Crystal	Space group	System	Method	Density of states N(E) averaged over approximately EF ± 0.4 eV [states/eV per atom]
Zr6Si2BC	C2/m	1 + 1 superlattice	r²SCAN-L	0.687